Within r2SCAN, Be3Zn2K2F12 in P213 is found to have a cell volume V (Z = 4) of 975.8 Å³ and a volume per atom of 12.84 Å³.

Within PBEsol, GaCd2CuTe2S2 in C2 is found to have a cell volume V of 408.0 Å³ and a number of atoms in the cell of 16.

Co3RuGeSi3 in R3 was studied in LDA, where its cell volume V (hexagonal axes) equals 273.2 Å³ and its number of atoms in the cell equals 24.

Within HSE06, TiMoGe in P4/nmm is found to have a cell volume V of 91.50 Å³ and a number of atoms in the cell of 6.

Within r2SCAN, Al3NiCoNaSi in P4/nmm is found to have a cell volume V of 215.0 Å³ and a number of atoms in the cell of 14.

Within r2SCAN, NbLi2Se2 in Fmm2 is found to have a cell volume V of 826.5 Å³ and a number of formula units Z of 8.

delta-tungsten mononitride in P-6m2 was studied in LDA, where its cell volume V equals 19.91 Å³ and its number of formula units Z equals 1.

Sc2La3P4As in Immm was studied in HSE06, where its cell volume V equals 491.6 Å³, its number of formula units Z equals 2 and its volume per atom equals 24.58 Å³.